First-principles data

Compound, Space group, Functional, Result
cubic CdNa2Pb, F-43m, DFT (PBE), cell volume (Z = 4) 422.7 Å³
tetragonal iron palladium, I41/amd, DFT (r2SCAN), unit-cell volume 110.2 Å³; number of atoms in the cell 8